Compound	Space group	System	Method	Result
LiAuAl	P6_3/mmc	-	DFT-r2SCAN	states at the Fermi level 0.27 per eV per atom
ordered Sc0.75Ga0.25N	Cmmm	biaxially strained by -1.5% in the (010) plane, cell otherwise fixed	SOGGA	theoretical smallest direct gap 0.279 eV
Cu2AgSn2	P-3m1	-	PET-OMAD-S (machine-learned potential)	volume 18.3 Å³ per atom
Zr3Mn2In3	P-62m	-	DFT-r2SCAN	electrons per atom (filled shells, Zr 4d) 3.2; band centre from the Fermi level (filled shells, Zr 4d) -1.77 eV; electrons per atom (filled shells, Mn 3d) 5.6; band centre from the Fermi level (filled shells, Mn 3d) -2.60 eV; electrons per atom (filled shells, In 5s) 1.1; band centre from the Fermi level (filled shells, In 5s) -6.05 eV
UNi2P2	P4/nmm	-	DFT-PBEsol	volume 13.8 Å³ per atom
Hf3NbN4	Pmmm	-	PET-OMat-S (machine-learned potential)	volume 11.5 Å³ per atom
Fr2SrTa2O7	I4/mmm	-	DFT-r2SCAN	field gradient Vzz (Ta) -25.3 ×10²¹ V/m²; field gradient's asymmetry (Ta) 0.00; quadrupole coupling size (Ta) 1938 MHz; highest NQR line (Ta) 415 MHz
MnIr2Te6	C2/m	-	DFT-r2SCAN	plasma frequency 2.90 eV; rms Fermi velocity 4.61 ×10⁵ m/s; resistivity times mean free path 29.0 ×10⁻¹⁶ Ω m²; lowest plasma frequency 2.50 eV; highest plasma frequency 3.39 eV; resistivity times mean free path along best axis 21.8 ×10⁻¹⁶ Ω m²